DFT results

DFT-r2SCAN run on Ag4In2Al [Cm, No. 8] finished: plasma frequency = 6.98 eV, rms Fermi velocity = 11.0 ×10⁵ m/s, resistivity times mean free path = 11.8 ×10⁻¹⁶ Ω m², lowest plasma frequency = 6.52 eV, highest plasma frequency = 7.31 eV, resistivity times mean free path along best axis = 10.3 ×10⁻¹⁶ Ω m²